indium trifluoride (InF3) (Pm-3m), electron transport
functional: HSE06 + spin-orbit coupling
maximum S²σ/τ at room temperature: 2.7 ×10¹⁰ W/(m K² s)
maximum S²σ/τ at 600 K: 7.7 ×10¹⁰ W/(m K² s)
maximum S²σ/τ at 900 K: 14 ×10¹⁰ W/(m K² s)